Calculated properties

## CsRbAl2F8 (R-3, No. 148)
DFT-r2SCAN results
conduction-band effective mass: 0.57 m0